Formula	Symmetry	Theory	Remark	Result
Mn3NiPd2	P4/mmm	PBE	-	cell volume 82.20 Å³; number of formula units Z 1
O₅Sn₂Zn	Cmcm, orthorhombic	MACE-MPA-0 (machine-learned potential)	-	unit-cell volume 433.2 Å³; number of formula units Z 4
Cd₄MgO₅	I4̄, tetragonal	r2SCAN	-	volume of the unit cell 305.4 Å³; number of formula units Z 2; volume per atom 15.27 Å³
FeO₄V	F222, orthorhombic	MACE-MPA-0 (machine-learned potential)	-	cell volume (Z = 4) 280.8 Å³
GeNb2Te4	P21/c	r2SCAN+rVV10	-	volume of the conventional unit cell (28 atoms) 740.0 Å³; volume per atom 26.43 Å³
TiO	P63/mmc	WC	-	unit cell volume 38.02 Å³; number of atoms in the cell 4
ordered ZrSi₀.₅Ge₀.₅	C2/m, monoclinic	optB88-vdW	-	volume of the conventional unit cell 154.0 Å³; number of atoms in the cell 8; volume per atom 19.25 Å³
ordered Zr₀.₂₅Ti₀.₇₅FeH	Fmm2, orthorhombic	SOGGA11	-	unit cell volume 494.2 Å³; number of atoms in the cell 48
Mg2Pb2S2TeSe	Pm	LDA	-	unit cell volume 237.2 Å³; number of formula units Z 1
BO₄Sb	P3₁21, trigonal	PBEsol+D3	-	cell volume (18 atoms) 197.3 Å³
Ga₂O₄Sr	P2₁/c, monoclinic	HSE06	-	unit cell volume 810.3 Å³; number of atoms in the cell 56
Pb₄Se₅Sn	I4/mmm, tetragonal	PBEsol	-	conventional cell volume 560.3 Å³; number of atoms in the cell 20
AgSb₃Ta₂	P4̄m2, tetragonal	r2SCAN	-	volume of the conventional unit cell (6 atoms) 125.0 Å³
GeScSe₃	Cmc2₁, orthorhombic	r2SCAN+rVV10	-	volume of the conventional unit cell (Z = 4) 478.8 Å³
kesterite Cu₂MgSe₄Sn	-	r2SCAN	-	volume of the conventional unit cell (Z = 2) 383.5 Å³; volume per atom 23.97 Å³
In₉La₂Mg	P3̄m1, trigonal	PBE	-	unit cell volume (Z = 1) 324.3 Å³
LaTi₃	Cmmm, orthorhombic	HSE06	doubtful: it relaxed to a cell whose proportions differ from the given one's by over 8%	unit cell volume 163.7 Å³; number of atoms in the cell 8
O₅VYb₃	P4/ncc, tetragonal	r2SCAN+U	-	cell volume 496.4 Å³; number of atoms in the cell 36
C₂₀H₁₈Cl₄N₈Pd₂	P1̄, triclinic	r2SCAN+rVV10	-	volume of the conventional unit cell (52 atoms) 574.1 Å³; volume per atom 11.04 Å³
ZrSiGe2O8	P2/m	MACE-MPA-0 (machine-learned potential)	-	cell volume 121.5 Å³; number of atoms in the cell 12
AuCl	Cmme, orthorhombic	optB86b-vdW	-	cell volume 199.5 Å³; number of formula units Z 4
HgMn₂STe₄Zn₂	P1, triclinic	PBEsol	-	conventional cell volume (20 atoms) 557.2 Å³; volume per atom 27.86 Å³
Cs₃Cu₂I₅	Pnma, orthorhombic	PBE	-	unit cell volume 1834 Å³; number of atoms in the cell 40
Br₆CsNaPb₂	P4/mmm, tetragonal	PBEsol	-	cell volume 401.9 Å³; number of formula units Z 1
Cs₄F₆Mn	R3̄c, rhombohedral	r2SCAN+U	-	unit cell volume (hexagonal axes, Z = 6) 1507 Å³
CdSn₃Te₄	Cmmm, orthorhombic	PET-OMAD-S (machine-learned potential)	-	conventional cell volume 477.3 Å³; number of atoms in the cell 16
LiI	Fm-3m	RPBE	-	unit cell volume 231.8 Å³; number of formula units Z 4
AsIn₄NP₂	P3m1, trigonal	PBEsol	-	volume of the unit cell (8 atoms) 187.3 Å³; volume per atom 23.42 Å³
FeTe₂Zr₆	P6̄2m, hexagonal	PBEsol	-	unit cell volume 184.4 Å³; number of atoms in the cell 9
AlPt₃	Pm3̄m, cubic	r2SCAN	-	unit cell volume (Z = 1) 58.91 Å³
Hf₂N₄RuTi	Pmmm, orthorhombic	LDA	-	cell volume 82.83 Å³; number of atoms in the cell 8
Cs3Rb2Cl5	P4/mmm	PBE	-	unit cell volume 351.0 Å³; number of atoms in the cell 10